Crystal & Space group & Theory & Result \\
\hline
Sc3Zn4In2 & C2/m & DFT (r2SCAN) & Zn–Zn nearest-neighbor distance 2.48 Å; first-neighbor distance r(Zn–In) 2.66 Å; first-neighbor distance r(Sc–Zn) 2.83 Å \\
tetragonal LaPuO2Br2 & P4mm, tetragonal & r²SCAN+rVV10 & first-neighbor distance r(Pu–O) 2.35 Å; first-neighbor distance r(La–O) 2.38 Å; first-neighbor distance r(Pu–Br) 3.24 Å; first-neighbor distance r(La–Br) 3.25 Å \\
tetragonal Pt2PdAl intermetallic & P4/mbm, tetragonal & DFT (r2SCAN) & first-neighbor distance r(Pt–Al) 2.51 Å; first-neighbor distance r(Pd–Al) 2.69 Å \\
monoclinic cadmium nickel chloride (CdNiCl4) & C2/m, monoclinic & r²SCAN+U+rVV10 & first-neighbor distance r(Ni–Cl) 2.42 Å; first-neighbor distance r(Cd–Cl) 2.61 Å \\
hexagonal Nb2PdAl3 intermetallic & P63/mmc, hexagonal & DFT (r2SCAN) & first-neighbor distance r(Pd–Al) 2.52 Å; Nb–Nb nearest-neighbor distance 2.83 Å \\
hexagonal zirconium niobium gallium carbide (ZrNbGaC) & P-6m2, hexagonal & DFT (r2SCAN) & first-neighbor distance r(Nb–C) 2.21 Å; first-neighbor distance r(Zr–C) 2.28 Å; first-neighbor distance r(Nb–Ga) 2.83 Å; first-neighbor distance r(Zr–Ga) 2.95 Å \\
tetragonal HfAl8 intermetallic & I4/mmm, tetragonal & DFT (r2SCAN) & Al–Al nearest-neighbor distance 2.82 Å; first-neighbor distance r(Hf–Al) 2.87 Å \\
orthorhombic KNa3In9 intermetallic & Cmce, orthorhombic & DFT (r2SCAN) & In–In nearest-neighbor distance 2.91 Å; first-neighbor distance r(Na–In) 3.10 Å; first-neighbor distance r(K–In) 3.55 Å \\
tetragonal sodium indium iodide (NaIn4I5) & I4/m, tetragonal & r²SCAN+rVV10 & first-neighbor distance r(Na–I) 3.17 Å; first-neighbor distance r(In–I) 3.33 Å \\
monoclinic Mg4Ag2Ga5 intermetallic & P2/m, monoclinic & DFT (r2SCAN) & first-neighbor distance r(Ag–Ga) 2.67 Å; Ga–Ga nearest-neighbor distance 2.72 Å; first-neighbor distance r(Mg–Ag) 2.84 Å \\
Ba3LaTc2O9 & P63/mmc & DFT (r2SCAN) & first-neighbor distance r(Tc–O) 1.92 Å; first-neighbor distance r(La–O) 2.36 Å; first-neighbor distance r(Ba–O) 2.75 Å \\
monoclinic europium nickel fluoride (EuNiF5) & C2/c, monoclinic & r²SCAN+U & first-neighbor distance r(Ni–F) 1.96 Å; first-neighbor distance r(Eu–F) 2.17 Å \\
tetragonal Pd5Cu4 intermetallic & I4/mmm, tetragonal & DFT (r2SCAN) & first-neighbor distance r(Pd–Cu) 2.63 Å; Pd–Pd nearest-neighbor distance 2.66 Å \\
orthorhombic Co5IrAl6 intermetallic & Cmmm, orthorhombic & DFT (r2SCAN) & first-neighbor distance r(Co–Al) 2.44 Å; first-neighbor distance r(Ir–Al) 2.52 Å \\
La3SbO3 & C2/m & DFT (r2SCAN) & first-neighbor distance r(La–O) 2.33 Å; first-neighbor distance r(La–Sb) 3.35 Å \\
Y2Ir2Al & Immm & DFT (r2SCAN) & first-neighbor distance r(Ir–Al) 2.53 Å; first-neighbor distance r(Y–Ir) 2.97 Å \\
orthorhombic Fe2Pd7 intermetallic & Fmmm, orthorhombic & DFT (r2SCAN) & first-neighbor distance r(Fe–Pd) 2.62 Å; Pd–Pd nearest-neighbor distance 2.68 Å \\
tetragonal Sc2ZrCo intermetallic & P4/mmm, tetragonal & DFT (r2SCAN) & first-neighbor distance r(Sc–Co) 2.73 Å; Zr–Zr nearest-neighbor distance 3.20 Å \\
tetragonal Ni9RuAl2 intermetallic & P4/mmm, tetragonal & DFT (r2SCAN) & first-neighbor distance r(Ni–Al) 2.48 Å; Ni–Ni nearest-neighbor distance 2.50 Å; first-neighbor distance r(Ni–Ru) 2.52 Å \\
hexagonal Ba3Ga2Al4 intermetallic & P-6m2, hexagonal & DFT (r2SCAN) & Al–Al nearest-neighbor distance 2.62 Å; first-neighbor distance r(Ga–Al) 2.62 Å; Ga–Ga nearest-neighbor distance 2.62 Å; first-neighbor distance r(Ba–Ga) 3.62 Å; first-neighbor distance r(Ba–Al) 3.65 Å \\
rhombohedral lanthanum yttrium scandium telluride (La4Y3ScTe8) & R-3m, rhombohedral & r²SCAN+rVV10 & first-neighbor distance r(Sc–Te) 3.00 Å; first-neighbor distance r(Y–Te) 3.06 Å; first-neighbor distance r(La–Te) 3.21 Å \\
Sr2ZnSb2 & Ibam & r²SCAN+rVV10 & first-neighbor distance r(Zn–Sb) 2.74 Å; first-neighbor distance r(Sr–Zn) 3.23 Å \\
cubic Ti3Sn intermetallic & Pm-3m, cubic & DFT (r2SCAN) & first-neighbor distance r(Ti–Sn) 2.96 Å; Ti–Ti nearest-neighbor distance 2.96 Å \\
Sc5CoNi2In2 & P4/mbm & DFT (r2SCAN) & first-neighbor distance r(Sc–Ni) 2.57 Å; first-neighbor distance r(Sc–Co) 2.74 Å; first-neighbor distance r(Ni–In) 2.93 Å \\